MS0 gives Ba3V2O8 (space group R-3m) (remark: doubtful: it includes the strain energy of another functional's geometry) an enthalpy of formation of -3.07 eV atom⁻¹.
GGA-PBEsol gives trigonal Te6 Zr5 (space group P-3m1) an enthalpy of formation of -0.96 eV atom⁻¹.
r²SCAN gives monoclinic Ge2 O7 Sr1 Zr1 (space group P21/c) an enthalpy of formation of -2.66 eV atom⁻¹.
r²SCAN gives MnRh4CuGa2 (space group P4/mmm) an enthalpy of formation of -0.55 eV atom⁻¹.
r²SCAN+rVV10 predicts that trigonal Ir2 Mg3 Si2 Zn1 (space group P3m1) has an enthalpy of formation of -0.58 eV atom⁻¹.
r²SCAN+U gives triclinic Mo15 O48 V1 Y16 (space group P-1) an enthalpy of formation of -2.98 eV atom⁻¹.
r²SCAN+U predicts that monoclinic Co2 Mn1 Na2 O6 (space group C2/m) has an enthalpy of formation of -1.68 eV atom⁻¹.
r²SCAN gives Ca3N2 (space group C2/m) an enthalpy of formation of -0.91 eV atom⁻¹. In experiments on Ca3N2 (Ia-3), the formation enthalpy is -439.3 kJ/mol, or -0.9106 eV/atom (single crystal, 298 K).